r²SCAN+rVV10 predicts that SrTi2Bi2O (No. 123) has a crystallographic density Dx of 7.48 g/cm3, an energy above the lowest-energy combination of other phases of 28 meV/atom, a cohesive energy of 4.66 eV/atom and a total density of states (TDOS) at EF of 0.22 per eV per atom. r²SCAN+rVV10 predicts that CuMnOSe (No. 59) has a crystallographic density Dx of 5.99 g/cm3, an energy above the lowest-energy combination of other phases of 62 meV/atom and a cohesive energy of 4.35 eV/atom. r²SCAN gives Bi3O2(AsO4)2 (No. 2) an electron effective mass me* (6° off the b-axis) of 2.1 m_0, a conduction-band effective mass 7° off the bc-plane normal of 4.8 m_0 and an effective electron mass at 13° to the ab-plane normal of 12 m_0. r²SCAN+rVV10 gives La3AlC3 (No. 51) a single-crystal elastic constant C11 of 89.0 GPa, a single-crystal elastic constant C12 of 47.4 GPa, a single-crystal elastic constant C13 of 45.9 GPa, a single-crystal elastic constant C22 of 108 GPa, a single-crystal elastic constant C23 of 43.2 GPa and a single-crystal elastic constant C33 of 126 GPa.